Crystal & Space group & Case & Functional & Remark & Formation energy [eV] \\
\hline
Ti$_2$Al$_2$Hf$_2$C$_5$ & R$\bar{3}$m, #166 & neutral V$_{Ti}$, 33-atom cell, from the pure elements & vdW-DF & doubtful: it includes the strain energy of another functional's geometry & 4.51 \\
Ti$_6$CN$_2$ & P4$_2$/mnm, #136 & neutral V$_{N}$, N-rich & r2SCAN meta-GGA & - & 4.89 \\
Mn$_2$InN & P6$_3$/mmc, #194 & neutral V$_{In}$, In-rich & DFT (PBEsol) & - & 0.89 \\
Pt$_9$ZnSn$_2$ & P4/mmm, #123 & neutral Zn$_{Pt}$ (site 3 of 4), 24-atom cell, from the pure elements & PET-MAD-S 1.6 (machine-learned potential) & - & 0.14 \\
EuHg$_3$ & P6$_3$/mmc, #194 & neutral V$_{Hg}$, Hg-rich & r2SCAN meta-GGA & - & 0.74 \\
Al$_7$P$_4$Sb$_3$ & R3, #146 & neutral V$_{Al}$ (site 1 of 3), 42-atom cell, from the pure elements & LAK & doubtful: it includes the strain energy of another functional's geometry & 4.92 \\
Sr$_3$LaFe$_4$O$_{12}$ & Im$\bar{3}$m, #229 & neutral C$_{i}$, 40-atom cell, from the pure elements & DFT (PBEsol) & doubtful & 3.34 \\
CaLa$_2$SnN & P4/mmm, #123 & neutral V$_{La}$, 30-atom cell, from the pure elements & HSE06 hybrid DFT & doubtful: it includes the strain energy of another functional's geometry & 1.32 \\
La$_9$Ru$_4$In$_5$ & I4/mmm, #139 & neutral V$_{In}$ (8-fold site), 36-atom cell, from the pure elements & r2SCAN meta-GGA & - & 2.25 \\
PdSe$_6$Cl$_2$ & P2$_1$/c, #14 & neutral V$_{Pd}$, 36-atom cell, from the pure elements & MS-B86bl & doubtful: it includes the strain energy of another functional's geometry & 1.99 \\
SrPd$_3$O$_4$ & Pm$\bar{3}$n, #223 & neutral V$_{Pd}$, Pd-rich & r2SCAN meta-GGA & - & 1.58 \\
HfNbTi$_2$O$_8$ & C222, #21 & neutral O$_{i}$, 36-atom cell, from the pure elements & DFT (PBEsol) & doubtful & -2.28 \\
K3ZrTa2O9 & P-3m1 & neutral Ta vacancy, 30-atom cell, from the pure elements & optB86b-vdW & doubtful: it includes the strain energy of another functional's geometry & 19.14 \\
CaMg2Pd9 & P4/mmm & neutral Pd vacancy (site 1 of 4), 24-atom cell, from the pure elements & OFR2 & doubtful: it includes the strain energy of another functional's geometry & 1.01 \\
PdAuO$_2$ & P6$_3$/mmc, #194 & neutral Au$_{Pd}$, 32-atom cell, from the pure elements & DFT (PBEsol) & - & 1.57 \\
Y$_2$SiO$_4$(CO$_3$) & P$\bar{1}$, #2 & neutral V$_{Y}$, site 2i at 0.24 0.33 0.31, Y-rich & r2SCAN meta-GGA & - & 15.02 \\